[r2SCAN] KSn2 (space group P63/mmc): CIE L* = 85, color coordinate a* = 1, color parameter b* = 2, chroma C* = 2
[r2SCAN] Zr4Ni2H9 (space group P-1): CIE L* = 74, color coordinate a* = 0.00, color parameter b* = 4, chroma C* = 4
[r2SCAN] Y5Cu4Au (space group P4/mmm): CIE L* = 68, color coordinate a* = 6, color parameter b* = 8, chroma C* = 10
[r2SCAN] YSc2Ga4 (space group I4/mmm): CIE L* = 75, color coordinate a* = -5, color parameter b* = 1, chroma C* = 5